First-principles data

We ran PBEsol on Ta$_{3}$Ga (Pmmn) and found that its cell volume V is 135.3 Å³ and its number of atoms in the cell is 8. We ran MACE-MPA-0 (machine-learned potential) on wurtzite magnesia and found that its cell volume V (Z = 2) is 48.44 Å³. We ran r2SCAN+rVV10 on HgSnS2 (P4/mmm) and found that its cell volume V (Z = 1) is 88.50 Å³. When RuIrAgCu (P3m1) is calculated with MACE-MPA-0 (machine-learned potential), the cell volume V (Z = 1) is 58.22 Å³. When LuBeAlO$_{4}$ (Pnma) is calculated with HSE06, the cell volume V is 283.4 Å³, the number of atoms in the cell is 28 and the volume per atom is 10.12 Å³. We ran GFN1-xTB (tight binding) on Ti$_{3}$GeO$_{8}$ (Cm) (remark: doubtful: it relaxed to a cell whose proportions differ from the given one's by over 8%) and found that its cell volume V (Z = 2) is 246.6 Å³. We ran PBEsol on HgZn$_{4}$S$_{4}$Te (R3m) and found that its cell volume V (hexagonal axes) is 661.0 Å³ and its number of formula units Z is 3. We ran r²SCAN on InGa3P3Sb (P3m1) and found that its cell volume V is 189.3 Å³, its number of atoms in the cell is 8 and its volume per atom is 23.67 Å³. When Li3Ag (Fm-3m) is calculated with revTPSS, the cell volume V (16 atoms) is 264.4 Å³. When ScMgRuAu (F-43m) is calculated with r²SCAN, the cell volume V (16 atoms) is 266.6 Å³ and the volume per atom is 16.66 Å³. We ran PBE on NaLaZr$_{2}$O$_{6}$ (Cmmm) and found that its cell volume V (20 atoms) is 277.1 Å³ and its volume per atom is 13.86 Å³. When Mg$_{2}$La$_{2}$Li$_{2}$Si$_{3}$Ge (C2) is calculated with vdW-DF2, the cell volume V is 441.5 Å³ and the number of formula units Z is 2.